Simulation summary

Calculations on monoclinic In5Br3Cl2 (C2/m) with r²SCAN+rVV10 yield a n(In 5s) per atom summed over filled states of 1.8, a centre of gravity of the occupied In 5s states with respect to the top of the valence band of -3.01 eV, a n(In 5p) per atom summed over filled states of 0.9, a n(Br 4p) per atom summed over filled states of 5.3, a centre of gravity of the occupied Br 4p states with respect to the top of the valence band of -2.86 eV and a n(Cl 3p) per atom summed over filled states of 5.4.